When a Ti_Nb center (site 3 of 3) in monoclinic Mo6Nb5Ta (C2/m, No. 12) (1/10 substitution) is calculated with DFT-r2SCAN, the density of states within about 0.4 eV of the Fermi level is 0.779 states/eV per atom.

We ran HISS on CsCl-type TlBr (after r2SCAN+rVV10 structural relaxation) and found that its calculated least direct gap is 2.68 eV. In experiments on it, the smallest direct gap is 3.02 eV (CsCl structure, 4.2 K, X6+ to X6-).

We ran DFT-HSE06 on monoclinic NaCu2Se2O10H2 (C2/m, No. 12) and found that its sizes of the largest moments within atomic spheres (Cu) is 0.76 μB.

We ran DFT-r2SCAN on tetragonal Fe4MnTi3 (P4/mmm, No. 123) and found that its mean Bader basin volume (Ti) is 10.4 Å³, its mean Bader basin volume (Mn) is 12.3 Å³ and its mean Bader basin volume (Fe) is 16.2 Å³.

When tetragonal Al4CoSc2Ge2 (I4/mmm, No. 139) (biaxial ε∥ = -1.2%, (100) plane) is calculated with DFT-HSE06, the volume is 16.4 Å³ per atom.

When trigonal LuH3 is calculated with DFT-r2SCAN (remark: has imaginary modes; without LO-TO splitting), the top optical phonon is 1446 cm⁻¹.

We ran DFT-r2SCAN on orthorhombic Ir5Mo (Cmmm, No. 65) and found that its field gradient Vzz (Mo) is 1.59 ×10²¹ V/m², its quadrupole coupling size (Mo) is 0.848 MHz and its highest NQR line (Mo) is 0.251 MHz.

We ran r2SCAN+rVV10 on a random solid solution of PtxTi1−xSe2 (x = 0.857) (P-3m1, No. 164) and found that its energy of formation is -0.54 eV per atom.

When Se39Te37As24 glass is calculated with r2SCAN+rVV10 (remark: a learned potential made the glass), the static dielectric constant is 23.3.

We ran DFT-r2SCAN on orthorhombic AlIrY (Pnma, No. 62) and found that its energy of formation is -1.01 eV per atom.

When monoclinic Ni2ZnO4 (Cm, No. 8) is calculated with r2SCAN+U, the magnetisation is 0.11 T.

When a Ti_P center in trigonal Pb3Mg3P2TeO14 (P321, No. 150) (1/4 substitution) is calculated with DFT-PBEsol, the calculated widest gap near the Fermi level is 3.162 eV and the calculated gap between filled and empty levels is 0.126 eV. Experiment gives undoped Pb3Mg3P2TeO14 (trigonal, P321) a band gap of 4.96 eV.